First-principles data

With HSE06 hybrid DFT, we obtain for TiGeN2O [Cc] a separation of the closest pair of atoms of 1.760 angstrom.
With r2SCAN meta-GGA, we obtain for Ag2Al [P21/m] a separation of the closest pair of atoms of 2.724 angstrom.